Simulation summary

Calculations on C15 HfFe2 with r2SCAN meta-GGA yield a R at λ = 450 nm of 57 %, a R at λ = 550 nm of 62 %, a R at λ = 633 nm of 60 % and a R at λ = 650 nm of 60 %.

With r2SCAN meta-GGA, we obtain for ZrCuAgZn in F-43m, no. 216 a R at λ = 450 nm of 43 %, a R at λ = 550 nm of 41 %, a R at λ = 633 nm of 47 % and a R at λ = 650 nm of 49 %.

Calculations on BaMgSi in P4/nmm, no. 129 with r2SCAN meta-GGA yield a R at λ = 450 nm of 47 %, a R at λ = 550 nm of 50 %, a R at λ = 633 nm of 49 % and a R at λ = 650 nm of 49 %.

Calculations on V4WMn5 in P4/mmm with r2SCAN meta-GGA yield a R at λ = 450 nm of 48 %, a R at λ = 550 nm of 47 %, a R at λ = 633 nm of 49 % and a R at λ = 650 nm of 49 %.